With r²SCAN, we obtain for Sc₃AsSe₂ (C2/m, monoclinic) a 400–700 nm absorption cross section per volume of a sphere in water in the small-particle limit of 13 μm²/μm³ and a 700–1350 nm absorption cross section per volume of a sphere in water in the small-particle limit of 23 μm²/μm³.

With r²SCAN, we obtain for AuSn3P2 (I4/mmm) a 400–700 nm absorption cross section per volume of a sphere in water in the small-particle limit of 8.5 μm²/μm³ and a 700–1350 nm absorption cross section per volume of a sphere in water in the small-particle limit of 2.8 μm²/μm³.

Calculations on Ag4Sn (I4/m) with r²SCAN yield a 400–700 nm absorption cross section per volume of a sphere in water in the small-particle limit of 18 μm²/μm³ and a 700–1350 nm absorption cross section per volume of a sphere in water in the small-particle limit of 3.3 μm²/μm³.

With r²SCAN, we obtain for SrAg (Pnma, orthorhombic) a 400–700 nm absorption cross section per volume of a sphere in water in the small-particle limit of 42 μm²/μm³ and a 700–1350 nm absorption cross section per volume of a sphere in water in the small-particle limit of 6.8 μm²/μm³.